First-principles data

r²SCAN+U run on triclinic rubidium hexafluorotungstate(V) (P-1) finished: Curie Weiss temperature = -0.31 K
HSE06 hybrid DFT run on monoclinic ThTi3O8 (P2/c) finished: electronic permittivity = 5.23, lowest optical vibration at Γ = 94 cm⁻¹, highest vibration at Γ, with the longitudinal shift = 855 cm⁻¹